At the HSE06 with spin–orbit coupling level, p-type carriers in CuAlTeS (space group Cc) shows a peak thermoelectric power factor per relaxation time at 300 K of 15 ×10¹⁰ W/(m K² s), a peak thermoelectric power factor per relaxation time at 600 K of 35 ×10¹⁰ W/(m K² s) and a peak thermoelectric power factor per relaxation time at 900 K of 50 ×10¹⁰ W/(m K² s).
According to r2SCAN with spin–orbit coupling, p-type carriers in Ba₂MgP₂ (space group Cmc2₁) has a peak relaxation-time-normalized power factor at 300 K with S at least 100 μV K⁻¹ in absolute value of 4.1 ×10¹⁰ W/(m K² s).
According to r2SCAN with spin–orbit coupling, electrons in CuAuGa2S4 (space group I-4) (remark: The undoped crystal's own electrons and holes change the coefficient by 10 μV/K or more up to 10¹⁸ per cm³ at 900 K, and the second set's often at heavier doping and lower temperature too. Those values hang on the gap, and on giving electrons and holes the same relaxation time. r2SCAN usually makes a gap too narrow. HSE06 gives these bands a gap of 1.59 eV) has a peak thermoelectric power factor per relaxation time at 300 K of 1.4 ×10¹⁰ W/(m K² s), a peak thermoelectric power factor per relaxation time at 600 K of 3.9 ×10¹⁰ W/(m K² s) and a peak thermoelectric power factor per relaxation time at 900 K of 7.1 ×10¹⁰ W/(m K² s).
According to r2SCAN with spin–orbit coupling, p-type carriers in cubic perovskite rubidium lead trichloride has a peak relaxation-time-normalized power factor at 900 K with S at least 100 μV K⁻¹ in absolute value of 8.3 ×10¹⁰ W/(m K² s).